{"compound": "InGa5N6", "space_group": "Cm, No. 8", "method": "GFN1-xTB (tight binding)", "volume of the conventional unit cell [Å³]": 326.0, "number of formula units Z": 2, "volume per atom [Å³]": 13.58}
{"compound": "Co2AlBi", "space_group": "P21", "method": "GGA-PBE", "volume of the conventional unit cell (8 atoms) [Å³]": 121.3}
{"compound": "MnPd2Co3", "space_group": "C2/m, No. 12", "method": "r²SCAN", "volume of the conventional unit cell [Å³]": 157.8, "number of atoms in the cell": 12, "volume per atom [Å³]": 13.15}
{"compound": "AuBrCl", "space_group": "P21/m, No. 11", "method": "HSE06+D3(BJ)", "volume of the conventional unit cell (Z = 2) [Å³]": 157.4}
{"compound": "CuPt-ordered InAlP2", "method": "PBE+D3(BJ)", "volume of the conventional unit cell (hexagonal axes) [Å³]": 273.0, "number of formula units Z": 3}
{"compound": "ScCu2", "space_group": "I4/mmm, No. 139", "method": "r²SCAN", "volume of the conventional unit cell [Å³]": 89.40, "number of atoms in the cell": 6}
{"compound": "Hf2SnS4Se2", "space_group": "P3m1, No. 156", "method": "r2SCAN+rVV10", "volume of the conventional unit cell (9 atoms) [Å³]": 212.0}
{"compound": "ordered Hf0.5Zr0.5S2", "space_group": "Cmmm, No. 65", "method": "GGA-PBEsol", "volume of the conventional unit cell (12 atoms) [Å³]": 267.9}
{"compound": "ordered Ba0.0625Sr0.75Ca0.1875", "space_group": "P4/mmm, No. 123", "method": "r²SCAN", "volume of the conventional unit cell (16 atoms) [Å³]": 878.1}
{"compound": "orthopyroxene-type MnGeO3", "method": "r2SCAN+D4", "volume of the conventional unit cell (80 atoms) [Å³]": 966.4}
{"compound": "Ga2Mo4O9", "space_group": "P-3c1, No. 165", "method": "r2SCAN+U", "volume of the conventional unit cell [Å³]": 335.7, "number of formula units Z": 2, "volume per atom [Å³]": 11.19}
{"compound": "B5P2AsBi2", "space_group": "C2, No. 5", "method": "PBEsol+D3(BJ)", "volume of the conventional unit cell [Å³]": 291.5, "number of atoms in the cell": 20, "volume per atom [Å³]": 14.57}
{"compound": "MgZnGaAl3O8", "space_group": "R3m", "method": "GGA-PBEsol", "volume of the conventional unit cell (hexagonal axes, 42 atoms) [Å³]": 408.7}
{"compound": "Sc2PdCu", "space_group": "Fm-3m, No. 225", "method": "PET-OMAD-S (machine-learned potential)", "volume of the conventional unit cell (Z = 4) [Å³]": 272.1}
{"compound": "LaAgMgGa4", "space_group": "P4/mmm, No. 123", "method": "GGA-PBEsol", "volume of the conventional unit cell (Z = 1) [Å³]": 144.7, "volume per atom [Å³]": 20.68}
{"compound": "ordered WGe0.5Si0.5", "space_group": "P-6m2, No. 187", "method": "PET-MAD-S 1.6 (machine-learned potential)", "volume of the conventional unit cell [Å³]": 61.58, "number of atoms in the cell": 4}